Simulation summary

1. NaO4RbRu (No. 11): r2SCAN meta-GGA calculated least direct gap 1.31 eV
2. Mg4STe3 (No. 25): r²SCAN+rVV10 calculated least direct gap 2.40 eV
3. CuMnO2 (C2/m), on the r2SCAN+U structure: B3LYP calculated least direct gap 2.81 eV
4. As4Hg9O16 (No. 161): HSE06 hybrid DFT calculated least direct gap 3.09 eV, calculated band gap with spin-orbit coupling 3.07 eV, calculated least direct gap with spin-orbit coupling 3.08 eV
5. KInZrF6 (P-31c): HSE06 hybrid DFT calculated least direct gap 4.31 eV, calculated band gap with spin-orbit coupling 4.29 eV
6. CsNdS2 (No. 166): HSE06 hybrid DFT (remark: 4f levels left out) calculated least direct gap 3.42 eV
7. bandylite (BClCuH4O4): HSE06 hybrid DFT calculated least direct gap 4.05 eV
8. F8HK3Sn (No. 15): r2SCAN meta-GGA calculated least direct gap 6.34 eV, calculated band gap with spin-orbit coupling 6.34 eV
9. B4BaO7 (No. 31): HSE06 hybrid DFT calculated least direct gap 9.10 eV, calculated band gap with spin-orbit coupling 8.73 eV
10. K2Np3S8Sn (No. 160): HSE06 hybrid DFT calculated least direct gap 1.98 eV
11. Cl6KMnNa2 (No. 1): r²SCAN+U+rVV10 calculated least direct gap 0.72 eV
12. Ag2ZnSnO4 (P2/m): HSE06 hybrid DFT calculated least direct gap 1.72 eV, calculated band gap with spin-orbit coupling 1.57 eV, density 7.09 g/cm³, energy above competing phases 1 meV/atom
13. BaLaO13Si3Y3 (No. 147): HSE06 hybrid DFT calculated least direct gap 6.09 eV, calculated band gap with spin-orbit coupling 6.09 eV
14. O10ThU4 (No. 5): r²SCAN+U calculated least direct gap 1.41 eV, calculated band gap with spin-orbit coupling 1.11 eV
15. B2C2Mg3O12Si (No. 5): HSE06 hybrid DFT calculated least direct gap 6.38 eV
16. Cl3CrHg (No. 148): HSE06 hybrid DFT calculated least direct gap 0.31 eV
17. F6H8N2Ti (No. 164): HSE06 hybrid DFT calculated least direct gap 7.18 eV, calculated band gap with spin-orbit coupling 7.13 eV
18. H12K2N6Sn (No. 148): r2SCAN meta-GGA calculated least direct gap 2.96 eV, calculated band gap with spin-orbit coupling 2.96 eV
19. CdI4K2 (No. 11): r²SCAN+rVV10 calculated least direct gap 3.28 eV, calculated band gap with spin-orbit coupling 3.05 eV
20. AsInSeSn (No. 156): HSE06 hybrid DFT calculated least direct gap 0.61 eV, calculated band gap with spin-orbit coupling 0.47 eV, calculated least direct gap with spin-orbit coupling 0.59 eV
21. CdCl8Sn2Sr (No. 2): r²SCAN+rVV10 calculated least direct gap 3.23 eV, calculated band gap with spin-orbit coupling 3.17 eV
22. CeNa3Se8Y3 (No. 166): HSE06 hybrid DFT calculated least direct gap 2.13 eV, calculated band gap with spin-orbit coupling 1.85 eV, calculated least direct gap with spin-orbit coupling 1.95 eV
23. Co3Cu4O12Y (No. 204): HSE06 hybrid DFT calculated least direct gap 2.20 eV
24. KLiS (P4/nmm): HSE06 hybrid DFT calculated least direct gap 4.30 eV